Computed values

| Formula | Space group | System | Theory | Result |
|---|---|---|---|---|
| lanthanum chromate(V) (LaCrO4) | P21/c | double counting: fixed, kelvin: 600 | PBEsol+DMFT at 600 K with a fixed double counting, paramagnetic | effective mass enhancement from dynamical mean-field theory 2.1; γ_DMFT per f.u. 59.3 mJ/(mol K²); maximum persistent local magnetic moment along one axis in the paramagnetic state (DMFT) 0.9 μB; largest equal-time local moment along one axis in DMFT 1.80 μB |
| K3Mn2O8 | R-3m | - | PBEsol+DMFT at 600 K, paramagnetic | effective mass enhancement from dynamical mean-field theory 1.3; γ_DMFT per f.u. 45.4 mJ/(mol K²); largest equal-time local moment along one axis in DMFT 1.81 μB; maximum persistent local magnetic moment along one axis in the paramagnetic state (DMFT) 0.5 μB; DMFT spectral gap in the paramagnetic state 0.0 eV |
| Cu3Sr2O5 | Cmmm | double counting: fixed, kelvin: 600 | PBEsol+DMFT at 600 K with a fixed double counting, paramagnetic | effective mass enhancement from dynamical mean-field theory 3.3; γ_DMFT per f.u. 32.4 mJ/(mol K²); maximum persistent local magnetic moment along one axis in the paramagnetic state (DMFT) 0.5 μB; largest equal-time local moment along one axis in DMFT 0.85 μB |